Computed values

Bi2Si3O9 (space group P63/m, #176), bismuth self-interstitial, optimal growth conditions for forming the defect by r2SCAN with HSE06 band edges (remark: further charges may be stable) -> energy of formation for net charge +3 with the electron chemical potential at the VBM -4.36 eV, energy of formation for net charge +2 with the electron chemical potential at the VBM -1.75 eV, energy of formation for net charge +1 with the electron chemical potential at the VBM 1.43 eV, energy of formation for net charge 0 with the electron chemical potential at the VBM 5.71 eV, energy of formation for net charge -1 with the electron chemical potential at the VBM 8.85 eV, energy of formation for net charge -2 with the electron chemical potential at the VBM 13.51 eV
hexagonal CdSe, arsenic replacing selenium, optimal growth conditions for forming the defect by r2SCAN+rVV10 with HSE06 band edges -> energy of formation for net charge +3 with the electron chemical potential at the VBM 1.00 eV, energy of formation for net charge +2 with the electron chemical potential at the VBM 1.15 eV, energy of formation for net charge 0 with the electron chemical potential at the VBM 1.13 eV, energy of formation for net charge -1 with the electron chemical potential at the VBM 1.76 eV
α-As2Se3, copper interstitial defect, optimal growth conditions for forming the defect by r2SCAN+rVV10 with HSE06 band edges -> energy of formation for net charge +2 with the electron chemical potential at the VBM -0.47 eV, energy of formation for net charge +1 with the electron chemical potential at the VBM -0.49 eV, energy of formation for net charge -1 with the electron chemical potential at the VBM 2.72 eV
KNa2BO3 (space group Pmmn, #59), hydrogen interstitial defect, optimal growth conditions for forming the defect by r2SCAN with HSE06 band edges -> energy of formation for net charge +1 with the electron chemical potential at the VBM -0.71 eV, energy of formation for net charge 0 with the electron chemical potential at the VBM 3.16 eV, energy of formation for net charge -1 with the electron chemical potential at the VBM 5.31 eV
zincblende InAs (space group F-43m, #216), strontium replacing indium, optimal growth conditions for forming the defect by r2SCAN+rVV10 with HSE06 band edges -> energy of formation for net charge +1 with the electron chemical potential at the VBM 2.27 eV, energy of formation for net charge 0 with the electron chemical potential at the VBM 2.25 eV, energy of formation for net charge -1 with the electron chemical potential at the VBM 2.62 eV
zincblende CdTe (space group F-43m, #216), hydrogen interstitial defect, optimal growth conditions for forming the defect by r2SCAN+rVV10 with HSE06 band edges -> energy of formation for net charge +1 with the electron chemical potential at the VBM 1.06 eV, energy of formation for net charge -1 with the electron chemical potential at the VBM 3.36 eV
B-type Sc2O3 (space group C2/m, #12), carbon replacing oxygen, 2a site (0, 0, 0), most favorable growth conditions for the defect by r2SCAN with HSE06 band edges (remark: further charges may be stable) -> energy of formation for net charge +4 with the electron chemical potential at the VBM -5.18 eV, energy of formation for net charge +3 with the electron chemical potential at the VBM -3.29 eV, energy of formation for net charge 0 with the electron chemical potential at the VBM 3.69 eV, energy of formation for net charge -1 with the electron chemical potential at the VBM 6.24 eV
CaY2S4 (space group Pnma), Ca vacancy, in the growth that favours it most by r2SCAN with HSE06 band edges (remark: further charges may be stable) -> energy of formation for net charge +2 with the electron chemical potential at the VBM 1.27 eV, energy of formation for net charge +1 with the electron chemical potential at the VBM 2.25 eV, energy of formation for net charge 0 with the electron chemical potential at the VBM 2.48 eV, energy of formation for net charge -1 with the electron chemical potential at the VBM 2.86 eV, energy of formation for net charge -2 with the electron chemical potential at the VBM 3.65 eV
SrSi7N10 (space group Pc), P on Si's site, site 2a at 0.65 0.38 0.28, in the growth that favours it most by r2SCAN with HSE06 band edges (remark: further charges may be stable) -> energy of formation for net charge +1 with the electron chemical potential at the VBM -1.67 eV, energy of formation for net charge -1 with the electron chemical potential at the VBM 6.67 eV
Ti2Ru3As2 (titanium ruthenium arsenide) (space group R3m, #160), phosphorus replacing arsenic, 3a site (0, 0, 0.25), most favorable growth conditions for the defect by r2SCAN with HSE06 band edges -> energy of formation for net charge 0 with the electron chemical potential at the VBM 0.42 eV
RhSF (space group P3m1, #156), fluorine-site vacancy, optimal growth conditions for forming the defect by r2SCAN+rVV10 with HSE06 band edges (remark: further charges may be stable) -> energy of formation for net charge 0 with the electron chemical potential at the VBM 1.35 eV
KLiYF5 (space group P21/c), interstitial Y, in the growth that favours it most by r2SCAN with HSE06 band edges (remark: further charges may be stable) -> energy of formation for net charge +2 with the electron chemical potential at the VBM -10.70 eV, energy of formation for net charge +1 with the electron chemical potential at the VBM -3.83 eV, energy of formation for net charge 0 with the electron chemical potential at the VBM 4.20 eV
MgSn2O3 (magnesium tin oxide) (space group Pnma, #62), oxygen-site vacancy, growth environment most conducive to this defect, lattice site 4c (0.09, 0.25, 0.05) by r2SCAN with HSE06 band edges (remark: further charges may be stable) -> energy of formation for net charge +2 with the electron chemical potential at the VBM 0.87 eV, energy of formation for net charge +1 with the electron chemical potential at the VBM 1.18 eV, energy of formation for net charge 0 with the electron chemical potential at the VBM 1.74 eV
CuSCN (space group P63mc, #186), nitrogen self-interstitial, assuming phase equilibrium with the bulk decomposition products by r2SCAN with HSE06 band edges -> energy of formation for net charge -3 with the electron chemical potential at the VBM 8.62 eV
Cd4Te3S (space group Pmm2, #25), sulfur-site vacancy, optimal growth conditions for forming the defect by r2SCAN+rVV10 with HSE06 band edges -> energy of formation for net charge +2 with the electron chemical potential at the VBM 0.06 eV, energy of formation for net charge 0 with the electron chemical potential at the VBM 1.26 eV, energy of formation for net charge -1 with the electron chemical potential at the VBM 2.69 eV, energy of formation for net charge -2 with the electron chemical potential at the VBM 4.01 eV
wolframite-type MgWO4 (space group P2/c, #13), nitrogen replacing oxygen, Wyckoff position 4g (0.28, 0.39, 0.06), chemical potential limit giving the lowest defect formation energy by r2SCAN with HSE06 band edges (remark: further charges may be stable) -> energy of formation for net charge +3 with the electron chemical potential at the VBM -1.88 eV, energy of formation for net charge +2 with the electron chemical potential at the VBM -0.20 eV, energy of formation for net charge +1 with the electron chemical potential at the VBM 1.06 eV, energy of formation for net charge 0 with the electron chemical potential at the VBM 2.64 eV, energy of formation for net charge -1 with the electron chemical potential at the VBM 4.87 eV